Computed values

compound & theory & remark & n-SBH [eV] & p-SBH [eV] \\
\hline
hexagonal Pm(0001) contact to cubic BaF2(111) & r2SCAN+rVV10 with HSE06 band edges & this method failed a lab check: a barrier's change between two metals on one substrate; 4f levels left out & 1.33 & 7.51 \\
tetragonal CrO2(110) contact to monoclinic AlWO4(20-1) & r2SCAN+rVV10 with HSE06 band edges & this method failed a lab check: a barrier's change between two metals on one substrate & 1.42 & 0.908 \\
orthorhombic ZrSi2(001) contact to trigonal BaMg2As2(10-11) & r2SCAN+rVV10 with HSE06 band edges & this method failed a lab check: a barrier's change between two metals on one substrate & 0.94 & 0.63 \\
cubic Ag(100) contact to tetragonal InPS4(100) & r2SCAN+rVV10 with HSE06 band edges & this method failed a lab check: a barrier's change between two metals on one substrate & 1.73 & 1.74 \\
Fm-3m Al(100) on P-43n Ag3PO4(100), fit 4 & r2SCAN+rVV10 with HSE06 band edges & this method failed a lab check: a barrier's change between two metals on one substrate & 0.139 & 1.63 \\
tetragonal CoPt(001) contact to tetragonal SrWO4(001) & r2SCAN+rVV10 with HSE06 band edges & this method failed a lab check: a barrier's change between two metals on one substrate & 1.66 & 4.29 \\
I4/mmm TiAl3(101) on P-31m CaSb2O6(10-11), fit 3 & r2SCAN+rVV10 with HSE06 band edges & this method failed a lab check: a barrier's change between two metals on one substrate & 0.229 & 4.58 \\
Fe3Si on Si(111), with segregated Ge & r2SCAN with HSE06 band edges & this method failed its lab check & 0.43 & 0.69 \\